Simulation summary

* Pr<sub>2</sub>Ni<sub>7</sub>P<sub>4</sub> (Pmn2<sub>1</sub>, orthorhombic): r2SCAN avg. Im ε<sub>inter</sub> for λ from 800 to 2500 nm 37